First-principles data

r²SCAN+rVV10 gives the thallium silver sulfide Tl3AgS2 in C2/m a band center ε_3p − E_VBM of occupied S states of -2.44 eV.
r²SCAN+rVV10 gives Ba2NiCuSb2 in P-6m2 an average Bader charge of Ba of 1.28 e, an average Bader charge of Ni of -0.40 e, an average Bader charge of Cu of -0.24 e and an average Bader charge of Sb of -0.96 e.
r²SCAN+rVV10 predicts that the potassium silver barium chloride K2Ag2BaCl6 in C2/m has an electron effective mass perpendicular to the bc plane of 0.43 m_e, an electron effective mass me* along the b direction of 0.54 m_e and an electron effective mass me* along the c direction of 0.61 m_e.
r²SCAN predicts that the 119Sn Mössbauer spectrum of intermetallic ScAgSn in F-43m has an isomeric shift of Sn referred to CaSnO3 or SnO2 of 1.66 mm/s and a Sn quadrupole splitting of 0.00 mm/s.
r²SCAN gives the strontium bismuth aluminum oxide Sr2BiAlO6 in I4/m a theoretical density of 6.73 g/cm³.
r²SCAN predicts that intermetallic Ba2Sr in P-3m1 has a shear modulus of 6.4 GPa, a modulus of elasticity in tension of 15.5 GPa, a Poisson's ratio of 0.22, a theoretical density of 3.19 g/cm³, a bulk modulus of elasticity of 9.2 GPa and a universal elastic anisotropy index of 1.5.
DFT-LDA gives CrMn2Ni in Fm-3m (remark: doubtful) a net spin moment of 0.9 Bohr magnetons per atom.
r²SCAN+rVV10 predicts that the cerium scandium iodide CeSc2I6 in C2/m has a V/N of 36 Å3/atom.
r²SCAN predicts that intermetallic Cu8Zn2Ga in C2/m has a nearest-neighbour Cu–Zn distance of 2.51 Å, a NN Cu–Cu separation of 2.52 Å and a nearest-neighbour Cu–Ga distance of 2.55 Å.
r²SCAN+U+rVV10 gives the cesium manganese bromide CsMnBr3 in P6_3/mmc (at 300 K) a κL along a in a single 100 nm grain of 0.40 W/(m K), an intragrain lattice thermal conductivity along b for a grain size of 100 nm of 0.40 W/(m K) and a c-axis lattice thermal conductivity of a single 100 nm grain of 1.4 W/(m K).
r²SCAN gives the holmium cobalt germanide Ho3Co2Ge4 in C2/m a g(EF) of 0.46 per eV per atom.
HSE gives the vanadium iridium phosphide VIrP in Pnma a computed bandgap of 0.6 eV.